Simulation summary

| Crystal | Symmetry | Method | Result |
|---|---|---|---|
| Li2MnNpS4 | P2/m | r2SCAN | principal component of the electric field gradient at the manganese site -0.67 ×10²¹ V/m²; Mn-site field-gradient asymmetry parameter 0.93; size of the Mn NMR quadrupolar coupling C$_Q$ 5.36 MHz; highest nuclear quadrupole resonance frequency of manganese 1.43 MHz |
| monoclinic C$_{13}$H$_9$ClOS | P2$_1$ | r2SCAN+rVV10 | principal component of the electric field gradient at the oxygen site -16.8 ×10²¹ V/m²; O-site field-gradient asymmetry parameter 0.05; size of the O NMR quadrupolar coupling C$_Q$ 10.4 MHz; highest nuclear quadrupole resonance frequency of oxygen 3.12 MHz; principal component of the electric field gradient at the sulfur site 15.5 ×10²¹ V/m²; S-site field-gradient asymmetry parameter 0.31 |
| monoclinic C$_{10}$H$_{10}$MnN$_4$O$_{10}$ | P2$_1$/c | r2SCAN+rVV10 | principal component of the electric field gradient at the manganese site -3.93 ×10²¹ V/m²; Mn-site field-gradient asymmetry parameter 0.65; size of the Mn NMR quadrupolar coupling C$_Q$ 31.3 MHz; highest nuclear quadrupole resonance frequency of manganese 8.78 MHz |
| TlTaWO6 | Ima2 | r2SCAN | principal component of the electric field gradient at the thallium site 9.16 ×10²¹ V/m²; Tl-site field-gradient asymmetry parameter 0.13; principal component of the electric field gradient at the tantalum site -10.9 ×10²¹ V/m²; Ta-site field-gradient asymmetry parameter 0.58; size of the Ta NMR quadrupolar coupling C$_Q$ 832 MHz; highest nuclear quadrupole resonance frequency of tantalum 172 MHz |
| triclinic C$_8$H$_9$BO$_5$ | P$\bar{1}$ | r2SCAN+rVV10 | principal component of the electric field gradient at the boron site 3.00 ×10²¹ V/m²; B-site field-gradient asymmetry parameter 0.37; size of the B NMR quadrupolar coupling C$_Q$ 2.95 MHz; highest nuclear quadrupole resonance frequency of boron 1.51 MHz |
| orthorhombic YMg$_2$Ru | Cmcm | r2SCAN | principal component of the electric field gradient at the ruthenium site 5.53 ×10²¹ V/m²; Ru-site field-gradient asymmetry parameter 0.72; size of the Ru NMR quadrupolar coupling C$_Q$ 61.5 MHz; highest nuclear quadrupole resonance frequency of ruthenium 17.0 MHz |
| orthorhombic MoO$_2$Br$_2$ | Pmm2 | r2SCAN+rVV10 | principal component of the electric field gradient at the molybdenum site -16.1 ×10²¹ V/m²; Mo-site field-gradient asymmetry parameter 0.29; size of the Mo NMR quadrupolar coupling C$_Q$ 8.57 MHz; highest nuclear quadrupole resonance frequency of molybdenum 2.53 MHz; principal component of the electric field gradient at the bromine site 25.4 ×10²¹ V/m²; Br-site field-gradient asymmetry parameter 0.40 |
| tetragonal Tl$_4$OF$_2$ | I$\bar{4}$2m | r2SCAN+rVV10 | principal component of the electric field gradient at the fluorine site -0.74 ×10²¹ V/m²; F-site field-gradient asymmetry parameter 0.00 |
| Zr3Ag2Zn | P4/mmm | r2SCAN | principal component of the electric field gradient at the silver site -1.39 ×10²¹ V/m²; Ag-site field-gradient asymmetry parameter 0.00; principal component of the electric field gradient at the zinc site -0.21 ×10²¹ V/m²; Zn-site field-gradient asymmetry parameter 0.00; size of the Zn NMR quadrupolar coupling C$_Q$ 0.611 MHz; highest nuclear quadrupole resonance frequency of zinc 0.183 MHz |
| orthorhombic PbO | Cmcm | r2SCAN+rVV10 | principal component of the electric field gradient at the lead site -47.2 ×10²¹ V/m²; Pb-site field-gradient asymmetry parameter 0.02; principal component of the electric field gradient at the oxygen site 1.01 ×10²¹ V/m²; O-site field-gradient asymmetry parameter 0.23; size of the O NMR quadrupolar coupling C$_Q$ 0.625 MHz; highest nuclear quadrupole resonance frequency of oxygen 0.185 MHz |
| rhombohedral Ni$_2$ScSnO$_6$ | R3 | r2SCAN+U | principal component of the electric field gradient at the scandium site 2.05 ×10²¹ V/m²; Sc-site field-gradient asymmetry parameter 0.00; size of the Sc NMR quadrupolar coupling C$_Q$ 10.9 MHz; highest nuclear quadrupole resonance frequency of scandium 2.33 MHz; principal component of the electric field gradient at the tin site 3.96 ×10²¹ V/m²; Sn-site field-gradient asymmetry parameter 0.00 |
| monoclinic LiMnIn$_4$S$_8$ | Cm | r2SCAN | principal component of the electric field gradient at the lithium site -0.03 ×10²¹ V/m²; principal component of the electric field gradient at the manganese site -1.40 ×10²¹ V/m²; Mn-site field-gradient asymmetry parameter 0.30; size of the Mn NMR quadrupolar coupling C$_Q$ 11.2 MHz; highest nuclear quadrupole resonance frequency of manganese 3.30 MHz |
| monoclinic Ti$_8$Bi$_2$Sb | C2/m | r2SCAN | principal component of the electric field gradient at the bismuth site 8.38 ×10²¹ V/m²; Bi-site field-gradient asymmetry parameter 0.65; size of the Bi NMR quadrupolar coupling C$_Q$ 85.5 MHz; highest nuclear quadrupole resonance frequency of bismuth 13.8 MHz; principal component of the electric field gradient at the antimony site -6.82 ×10²¹ V/m²; Sb-site field-gradient asymmetry parameter 0.96 |
| cubic HfMoCr$_4$ | F$\bar{4}$3m | r2SCAN | principal component of the electric field gradient at the hafnium site 0.00 ×10²¹ V/m²; principal component of the electric field gradient at the molybdenum site 0.00 ×10²¹ V/m²; principal component of the electric field gradient at the chromium site -2.37 ×10²¹ V/m²; Cr-site field-gradient asymmetry parameter 0.00; size of the Cr NMR quadrupolar coupling C$_Q$ 8.58 MHz; highest nuclear quadrupole resonance frequency of chromium 4.29 MHz |
| tetragonal NbMoAl$_6$ | P4/mmm | r2SCAN | principal component of the electric field gradient at the niobium site -7.91 ×10²¹ V/m²; Nb-site field-gradient asymmetry parameter 0.39; size of the Nb NMR quadrupolar coupling C$_Q$ 61.2 MHz; highest nuclear quadrupole resonance frequency of niobium 10.1 MHz; principal component of the electric field gradient at the molybdenum site 8.12 ×10²¹ V/m²; Mo-site field-gradient asymmetry parameter 0.82 |
| tetragonal LaFeCoB$_2$ | I$\bar{4}$m2 | r2SCAN | principal component of the electric field gradient at the cobalt site 4.01 ×10²¹ V/m²; Co-site field-gradient asymmetry parameter 0.00; size of the Co NMR quadrupolar coupling C$_Q$ 40.8 MHz; highest nuclear quadrupole resonance frequency of cobalt 8.74 MHz; principal component of the electric field gradient at the boron site 1.12 ×10²¹ V/m²; B-site field-gradient asymmetry parameter 0.22 |
| rhombohedral BaBiO$_3$ | R$\bar{3}$ | r2SCAN | principal component of the electric field gradient at the barium site 4.38 ×10²¹ V/m²; Ba-site field-gradient asymmetry parameter 0.00; size of the Ba NMR quadrupolar coupling C$_Q$ 25.0 MHz; highest nuclear quadrupole resonance frequency of barium 12.5 MHz; Bi-site field-gradient asymmetry parameter 0.00 |
| tetragonal Hf$_2$CoNi | P4/mmm | r2SCAN | principal component of the electric field gradient at the hafnium site 1.23 ×10²¹ V/m²; Hf-site field-gradient asymmetry parameter 0.22; size of the Hf NMR quadrupolar coupling C$_Q$ 100 MHz; highest nuclear quadrupole resonance frequency of hafnium 21.4 MHz; principal component of the electric field gradient at the cobalt site -1.03 ×10²¹ V/m²; Co-site field-gradient asymmetry parameter 0.21 |
| monoclinic ReO$_2$F$_3$ | P2$_1$/c | r2SCAN+rVV10 | principal component of the electric field gradient at the rhenium site 15.4 ×10²¹ V/m²; Re-site field-gradient asymmetry parameter 0.34; size of the Re NMR quadrupolar coupling C$_Q$ 724 MHz; highest nuclear quadrupole resonance frequency of rhenium 213 MHz |
| orthorhombic YRu$_2$BC | Cmcm | r2SCAN | principal component of the electric field gradient at the boron site 0.56 ×10²¹ V/m²; B-site field-gradient asymmetry parameter 0.97; size of the B NMR quadrupolar coupling C$_Q$ 0.546 MHz; highest nuclear quadrupole resonance frequency of boron 0.313 MHz; principal component of the electric field gradient at the carbon site -1.89 ×10²¹ V/m²; C-site field-gradient asymmetry parameter 0.47 |
| trigonal Sc$_2$Pd$_3$Sn | P$\bar{3}$m1 | r2SCAN | principal component of the electric field gradient at the tin site 0.55 ×10²¹ V/m²; Sn-site field-gradient asymmetry parameter 0.00 |
| orthorhombic YSc$_2$RhGa$_3$Ge$_2$ | Amm2 | r2SCAN | principal component of the electric field gradient at the rhodium site 3.47 ×10²¹ V/m²; Rh-site field-gradient asymmetry parameter 0.70; principal component of the electric field gradient at the germanium site -9.36 ×10²¹ V/m²; Ge-site field-gradient asymmetry parameter 0.20; size of the Ge NMR quadrupolar coupling C$_Q$ 44.4 MHz; highest nuclear quadrupole resonance frequency of germanium 7.37 MHz |
| tetragonal CaBiO$_2$At | I4mm | r2SCAN | principal component of the electric field gradient at the astatine site 15.6 ×10²¹ V/m²; At-site field-gradient asymmetry parameter 0.00 |
| orthorhombic BaLuCuSe$_2$S | Cmcm | r2SCAN | principal component of the electric field gradient at the selenium site 7.38 ×10²¹ V/m²; Se-site field-gradient asymmetry parameter 0.04; principal component of the electric field gradient at the sulfur site 4.19 ×10²¹ V/m²; S-site field-gradient asymmetry parameter 0.53; size of the S NMR quadrupolar coupling C$_Q$ 7.04 MHz; highest nuclear quadrupole resonance frequency of sulfur 3.68 MHz |